Calculated properties

* LaFe2GeSi (I4mm): r2SCAN + spin-orbit coupling orbital magnetic moment of lanthanum with spins along c 0.001 Bohr magnetons
* HfVAl2 (P4/mmm): r2SCAN + spin-orbit coupling orbital magnetic moment of hafnium with spins along c -0.016 Bohr magnetons, orbital magnetic moment of vanadium with spins along c -0.057 Bohr magnetons, local orbital moment on V for spin quantisation along the a axis -0.053 Bohr magnetons
* CaNbVIr2 (I-4m2): r2SCAN + spin-orbit coupling orbital magnetic moment of niobium with spins along c -0.001 Bohr magnetons, orbital magnetic moment of vanadium with spins along c -0.018 Bohr magnetons, local orbital moment on Nb for spin quantisation along the a axis -0.007 Bohr magnetons, local orbital moment on V for spin quantisation along the a axis -0.012 Bohr magnetons
* Mn2CoNi2PtAl2 (P-4m2): r2SCAN + spin-orbit coupling orbital magnetic moment of cobalt with spins along c 0.036 Bohr magnetons, local orbital moment on Co for spin quantisation along the a axis 0.039 Bohr magnetons
* FePS3 (P-1): r2SCAN + spin-orbit coupling m_orb(Fe) for M ∥ [−0.09 −0.28 1] 0.055 Bohr magnetons, m_orb(Fe) for M ∥ [1 −0.96 0.08] 0.048 Bohr magnetons
* Zr5MnAs3 (P6_3/mcm): r2SCAN + spin-orbit coupling orbital magnetic moment of manganese with spins along c 0.013 Bohr magnetons
* VOs (Pm-3m): r2SCAN + spin-orbit coupling local orbital moment on V for spin quantisation along the a axis 0.019 Bohr magnetons, local orbital moment on Os for spin quantisation along the a axis 0.029 Bohr magnetons
* VTe2 (R3m): r2SCAN + spin-orbit coupling orbital magnetic moment of vanadium with spins along c -0.012 Bohr magnetons